First-principles data

DFT (r2SCAN) predicts that tetragonal Ti2RhSb3 in P-4m2, tetragonal has a cell volume V of 119.6 Å³, a number of formula units Z of 1 and a volume per atom of 19.94 Å³.

DFT (r2SCAN) gives orthorhombic VCrIr10 in Imm2, orthorhombic a cell volume V (Z = 2) of 334.3 Å³.

DFT (r2SCAN) predicts that tetragonal V2Se5 in I4/mmm, tetragonal has a cell volume V of 478.2 Å³, a number of formula units Z of 2 and a volume per atom of 34.16 Å³.

DFT (PBEsol) predicts that orthorhombic PtNiGe2 in Pmc21, orthorhombic has a cell volume V of 117.1 Å³ and a number of formula units Z of 2.

DFT (r2SCAN) predicts that L10 MnRh in P4/mmm, tetragonal has a cell volume V of 27.64 Å³ and a number of atoms in the cell of 2.

DFT (PBE) gives tetragonal TlGaF4 in I-4m2, tetragonal a cell volume V of 228.5 Å³ and a number of atoms in the cell of 12.

DFT (r2SCAN) predicts that cubic NaH in F-43m, cubic has a cell volume V of 140.1 Å³ and a number of formula units Z of 4.

DFT (r2SCAN) predicts that SrLa2SnO6 in R3 has a cell volume V (hexagonal axes) of 473.3 Å³ and a number of formula units Z of 3.

DFT (r2SCAN) predicts that Mn4FeGa in C2/m has a cell volume V of 160.2 Å³, a number of formula units Z of 2 and a volume per atom of 13.35 Å³.

DFT (r2SCAN) predicts that orthorhombic Sr2ScIn3O8 in Pmn21, orthorhombic has a cell volume V of 366.5 Å³ and a number of formula units Z of 2.

DFT (PBE) predicts that cubic Li3TlTe3 in Pm-3m, cubic has a cell volume V (7 atoms) of 217.8 Å³ and a volume per atom of 31.11 Å³.

PBE+D3(BJ) predicts that monoclinic Ta2Se3S2 in C2/m, monoclinic has a cell volume V (14 atoms) of 304.1 Å³.

rev-vdW-DF2 predicts that cubic SiF4 in I-43m, cubic has a cell volume V of 160.6 Å³ and a number of formula units Z of 2.

rev-vdW-DF2 predicts that WFe3 in Pm-3m has a cell volume V of 46.19 Å³ and a number of atoms in the cell of 4.

DFT (r2SCAN) gives rhombohedral NaCu3O2 in R-3m, rhombohedral a cell volume V (hexagonal axes) of 261.0 Å³, a number of atoms in the cell of 18 and a volume per atom of 14.50 Å³.

DFT (r2SCAN) predicts that trigonal WMo5 in P-3m1, trigonal has a cell volume V (Z = 1) of 94.09 Å³.